Computed values

PET-OMat-S (machine-learned potential) gives CaYAu2Ge2 in P-3m1 a volume of the unit cell (Z = 1) of 133.0 Å³.

TM predicts that CaAu2Si2 in I4/mmm has a volume of the unit cell of 184.5 Å³ and a number of atoms in the cell of 10.

DFT-LDA gives SbAlPAs in Cc a volume of the unit cell (Z = 4) of 349.1 Å³.

GGA-PBEsol predicts that Ca2MnTaO6 in P21/m has a volume of the unit cell (Z = 2) of 230.8 Å³.